| formula | space group | theory | remark | result |
|---|---|---|---|---|
| KBiP2S6 | P2_1, #4 | DFT (r2SCAN) | - | total spin moment 0.00 μB per formula unit |
| Zr2MnAu | P4/mmm | DFT (r2SCAN) | - | magnetic moment per formula unit 1.90 μB |
| Zn7Pt(O2)8 | R-3, #148 | r2SCANh | the magnetic order is undecided | net magnetisation per formula unit 0.00 μB |
| Ca3Mg3Al4C4O4 | R-3m | hybrid DFT (HSE06) | - | total spin moment 0.00 μB/formula unit |